{"formula": "HgZn₃S₄", "sg": "P3m1", "xc": "PET-OMAD-S (machine-learned potential)", "unit cell volume (8 atoms) [Å³]": 164.9}
{"formula": "rock-salt LaN", "sg": "Fm-3m", "xc": "DFT-PBE", "cell volume (Z = 4) [Å³]": 149.9}
{"formula": "Li2TaNbO6", "sg": "R3", "xc": "DFT-r2SCAN", "conventional cell volume (hexagonal axes, 30 atoms) [Å³]": 316.2}
{"formula": "ThHfO₄", "sg": "P2/c", "xc": "DFT-r2SCAN", "cell volume [Å³]": 162.8, "number of formula units Z": 2, "volume per atom [Å³]": 13.57}
{"formula": "KAu₅", "sg": "P6/mmm", "xc": "DFT-r2SCAN", "volume of the conventional unit cell [Å³]": 128.3, "number of atoms in the cell": 6, "volume per atom [Å³]": 21.39}
{"formula": "In₂Ga₃P₅", "sg": "R3m", "xc": "DFT-r2SCAN", "unit cell volume (hexagonal axes) [Å³]": 671.7, "number of atoms in the cell": 30}
{"formula": "In2GaSbAs2", "sg": "P3m1", "xc": "PBE+D3(BJ)", "unit cell volume [Å³]": 171.5, "number of atoms in the cell": 6}
{"formula": "CuFe₂IO₆", "sg": "R3", "xc": "SevenNet-0 (machine-learned potential)", "unit cell volume (hexagonal axes) [Å³]": 347.0, "number of atoms in the cell": 30, "volume per atom [Å³]": 11.57}